Calculated properties

crystal & symmetry & system & method & phonon frequency at which cumulative κ$_{lat}$ reaches 50% of the total [cm⁻¹] & phonon frequency at which cumulative κ$_{lat}$ reaches 90% of the total [cm⁻¹] \\
\hline
tetragonal Zn$_{2}$GeSiN$_{4}$ & I-4, #82 & temperature: 300 K & r2SCAN meta-GGA & 75 & 133 \\
Al1 S5 Sc1 Sr2 & No. 36 & at 600 K & r2SCAN meta-GGA & 51 & 195 \\
orthorhombic CdZnCo$_{2}$F$_{8}$ & Cmmm, #65 & temperature: 300 K & r2SCAN+U & 66 & 202 \\
trigonal FeGaIrO$_{6}$ & P-31c, #163 & temperature: 600 K & r2SCAN+U & 69 & 208 \\
cubic WMo & Fd-3m, #227 & temperature: 300 K & r2SCAN meta-GGA & 107 & 162 \\
orthorhombic NiCr$_{2}$O$_{4}$ & Ima2, #46 & temperature: 300 K & r2SCAN+U & 95 & 265 \\
FeSeS & P21/c & at 300 K & r2SCAN meta-GGA & 107 & 213 \\
tetragonal InAsO$_{4}$ & I4$_{1}$/amd, #141 & temperature: 300 K & r2SCAN meta-GGA & 78 & 185 \\
rhombohedral SmOF & - & temperature: 300 K & r2SCAN meta-GGA & 67 & 179 \\
monoclinic Ca$_{6}$Se$_{5}$S & C2/m, #12 & temperature: 300 K & r2SCAN+rVV10 & 63 & 125 \\
monoclinic libethenite (Cu$_{2}$(PO$_{4}$)(OH)) & - & temperature: 300 K & r2SCAN meta-GGA & 53 & 289 \\
tetragonal KAlTe$_{2}$ & I4/mcm, #140 & temperature: 300 K & r2SCAN+rVV10 & 49 & 298 \\